Computed values

formula & space group & method & phonon free energy at 50 K [meV/atom] & phonon free energy at 100 K [meV/atom] & phonon free energy at 200 K [meV/atom] & phonon free energy at 298 K [meV/atom] & phonon free energy at 600 K [meV/atom] & phonon free energy at 1000 K [meV/atom] \\
\hline
Al2Te2Se & Imm2 & r2SCAN+rVV10 & 33 & 28 & 6 & -26 & -165 & -409 \\